Computed values

With r2SCAN+rVV10, we obtain for BaSbSe2F (No. 31) a cell volume V (10 atoms) of 268.9 Å³.
With HSE06+D3, we obtain for Cu2ZnTiTe4 (No. 111) a cell volume V (Z = 1) of 203.7 Å³.
With r²SCAN, we obtain for TlBaF5 (No. 148) a cell volume V (hexagonal axes, Z = 18) of 2005 Å³.
Calculations on Cs2MgI2Cl2 (No. 139) with r2SCAN+rVV10 yield a cell volume V of 505.0 Å³ and a number of atoms in the cell of 14.
With PET-OMat-S (machine-learned potential), we obtain for UNi4Sn (No. 216) a cell volume V of 346.6 Å³ and a number of formula units Z of 4.
With r²SCAN, we obtain for LaW2O6 (P4/mmm) a cell volume V of 120.4 Å³ and a number of atoms in the cell of 9.
Calculations on CsNaCoI4 (No. 82) with r2SCAN+rVV10 yield a cell volume V (Z = 2) of 599.6 Å³.
With PBEsol, we obtain for Al3As2Sb (No. 8) a cell volume V of 597.9 Å³ and a number of formula units Z of 4.
With r²SCAN, we obtain for Cs2RbGdF6 (No. 225) a cell volume V (40 atoms) of 922.4 Å³.
Calculations on Ta2WMo6 (No. 12) with HSE06 yield a cell volume V of 287.1 Å³ and a number of atoms in the cell of 18.
With HSE06, we obtain for Sr2PdPtH8 (No. 12) a cell volume V (Z = 2) of 298.7 Å³.
Calculations on Zn4SSeTe2 (No. 156) with PBEsol yield a cell volume V of 194.1 Å³, a number of atoms in the cell of 8 and a volume per atom of 24.27 Å³.